With PBEsol, we obtain for rhombohedral Fe8Al3 in R-3m, #166 a conventional cell volume (hexagonal axes, Z = 3) of 379.2 Å³.

With PBE+D3, we obtain for CdZn3Se4 in P-43m a unit cell volume (8 atoms) of 192.2 Å³.

With HSE06+D3, we obtain for rhombohedral YAgS2 in R3m, #160 a cell volume (hexagonal axes, Z = 3) of 272.4 Å³.

Calculations on lacunar spinel GaV4Se8 in F-43m, #216 with rVV10 yield a cell volume (52 atoms) of 1096 Å³ and a volume per atom of 21.08 Å³.

Calculations on hexagonal Ni2NbSi in P6_3/mmc, #194 with r2SCAN yield a unit cell volume of 102.2 Å³ and a number of formula units Z of 2.

With r2SCAN, we obtain for triclinic PtP2O7 in P-1, #2 a cell volume V of 247.0 Å³, a number of formula units Z of 2 and a volume per atom of 12.35 Å³.

With r2SCAN, we obtain for tetragonal ordered Ga0.8Al0.2As in I-4, #82 a unit cell volume (20 atoms) of 455.6 Å³.

With rVV10, we obtain for trigonal Sn3Si3C4Ge2 in P3m1, #156 a volume of the conventional unit cell of 210.7 Å³ and a number of atoms in the cell of 12.

Calculations on K2ZnSnTe4 in I-42m with r2SCAN yield a cell volume (Z = 2) of 539.8 Å³ and a volume per atom of 33.74 Å³.

Calculations on Magnéli phase V4O7 with HSE06 yield a conventional cell volume (22 atoms) of 221.3 Å³.

Calculations on trigonal K3Cu2ZnF9 in P-3m1, #164 with r2SCAN yield a cell volume V (Z = 1) of 195.2 Å³ and a volume per atom of 13.01 Å³.

Calculations on triclinic Al3AuO6 in P-1, #2 with HSE06 yield a conventional cell volume of 100.1 Å³ and a number of formula units Z of 1.